DFT results

We ran r²SCAN+U+rVV10 on Ag3Cl8Cu (C2/m) and found that its theoretical least direct gap is 0.52 eV.

We ran DFT (r2SCAN) on N3Ti4Zn (P63/mmc) and found that its superconducting temperature at other mu star (0.10) is 6.6 K and its superconducting temperature at other mu star (0.16) is 3.4 K.

When FrAgF5 (C2/m) is calculated with hybrid DFT (HSE06) (remark: doubtful: it includes the strain energy of another functional's geometry), the formation energy is -1.41 eV/atom.

When BiCY3 (Cmmm) is calculated with r²SCAN+rVV10, the bulk modulus is 73 GPa.